Calculations on Fe3Co (Cmmm) with EAM (force field) yield a cell volume (Z = 2) of 92.38 Å³. With r2SCAN, we obtain for PtPd2Zn (Pmmm) a unit cell volume (Z = 1) of 58.40 Å³. With LDA, we obtain for zinc-blende InP (F-43m) a unit-cell volume of 197.8 Å³ and a number of formula units Z of 4. With r2SCAN, we obtain for quartz-type BAsO₄ (P3₁21) a cell volume (18 atoms) of 187.2 Å³ and a volume per atom of 10.40 Å³. Calculations on Zr₂CN (P4/mmm) with PBEsol yield a unit cell volume of 49.10 Å³, a number of atoms in the cell of 4 and a volume per atom of 12.28 Å³. With PBEsol, we obtain for Sn₂SiGe₃Se₁₂ (P1) a volume of the unit cell (Z = 1) of 493.2 Å³ and a volume per atom of 27.40 Å³. Calculations on VKO₃ (Ima2) with r2SCAN+rVV10 yield a unit-cell volume (Z = 4) of 314.6 Å³ and a volume per atom of 15.73 Å³. Calculations on CdK₂GeTe₄ (I-42m) with MACE-MPA-0 (machine-learned potential) yield a volume of the unit cell of 572.2 Å³, a number of atoms in the cell of 16 and a volume per atom of 35.76 Å³. Calculations on AuAgF₄ (P4/mbm) with r2SCAN yield a volume of the conventional unit cell (Z = 2) of 177.1 Å³. Calculations on Cu8In (I4/mmm) with SOGGA yield a volume of the conventional unit cell of 220.4 Å³ and a number of atoms in the cell of 18. Calculations on Zn₃MgCa₄ (R-3m) with r2SCAN yield a volume of the unit cell (hexagonal axes, 24 atoms) of 622.6 Å³ and a volume per atom of 25.94 Å³. Calculations on SnTiMg₄O₈ (F-43m) with rigid-ion Morse (force field) yield a volume of the conventional unit cell (Z = 4) of 628.8 Å³ and a volume per atom of 11.23 Å³. Calculations on Si₆CSn₃Ge₂ (C2) with PET-OMAD-S (machine-learned potential) yield a cell volume V of 512.8 Å³, a number of formula units Z of 2 and a volume per atom of 21.37 Å³. With PET-MAD-S 1.6 (machine-learned potential), we obtain for 10H-SiC (P3m1) a cell volume V (Z = 10) of 207.1 Å³ and a volume per atom of 10.35 Å³. Calculations on MoHfSnS₆ (P3m1) with rev-vdW-DF2 yield a unit-cell volume (9 atoms) of 189.0 Å³ and a volume per atom of 21.00 Å³. With r2SCAN, we obtain for VNb₂B₆ (P6/mmm) a volume of the conventional unit cell of 78.66 Å³ and a number of atoms in the cell of 9.